Compound; Space group; Case; Theory; Remark; Result
tungsten(VI) oxide; Pbcn; at 12 GPa; r2SCAN; without LO-TO splitting; highest-frequency Γ mode without LO–TO splitting 1102 cm^-1
terbium chromate(V); I4₁/a; -; HSE06; 4f levels left out; calculated minimum direct energy gap 2.60 eV
Cu2 La1 O2 Te2 Y1; P4mm; electrons; r2SCAN + SOC; -; "S at carrier concentration 1e+18 cm⁻³ and T = 300 K -558 uV/K; S at carrier concentration 1e+19 cm⁻³ and T = 300 K -360 uV/K; S at carrier concentration 1e+20 cm⁻³ and T = 300 K -167 uV/K; S at carrier concentration 1e+21 cm⁻³ and T = 300 K -44 uV/K"
Hg₂Cr₂O₈·H₂O; C2/c; -; r2SCAN+rVV10; -; "electron effective mass for density of states calculations 8.4 m0; effective density of states in the conduction band at 300 K 6.1e+20 cm^-3; energy separation to the next conduction band 0.04 eV; effective hole mass 4.8 m0; hole density-of-states effective mass 7.9 m0; Nv at 300 K 5.6e+20 cm^-3"
PuAmO3; Pnma; -; r2SCAN; -; "me*[001] 4.2 m0; electron effective mass me* along the a direction 7.8 m0; electron m* (∥ b) 9.1 m0"
SrMg2WN4; Pmn21; -; r2SCAN; -; "single-axis rms displacement u_rms (Sr, 298 K) 0.090 Å; single-axis rms displacement u_rms (Mg, 298 K) 0.081 Å; single-axis rms displacement u_rms (W, 298 K) 0.061 Å; single-axis rms displacement u_rms (N, 298 K) 0.084 Å"
Fe1 Pd1 Rh1 V1; P4mm; -; r2SCAN; -; enthalpy of formation -0.2 eV/atom
Ge1 Mn1 Ni1 Rh1; I4̄m2; -; r2SCAN; -; "absolute value of eQV_zz/h at the germanium nucleus 1.35 MHz; max. NQR freq. (Ge) 0.224 MHz"